1. tetragonal BaMoO4: derived from HSE06, and from the study of self-trapping (r2SCAN, with the carrier's self-interaction removed), with any spin-orbit correction calculated Eg (incl. any SOC shift) − small electron polaron level depth 3.77 eV
2. Sr4Zr3TiO12 (space group P-1): derived from HSE06, and from the study of self-trapping (r2SCAN, with the carrier's self-interaction removed), with any spin-orbit correction calculated Eg (incl. any SOC shift) − small electron polaron level depth 3.25 eV